Computed values

At the DFT-LDA level, Sr2HfTiO6 (Amm2) shows a unit cell volume of 251.9 Å³, a number of atoms in the cell of 20 and a volume per atom of 12.60 Å³.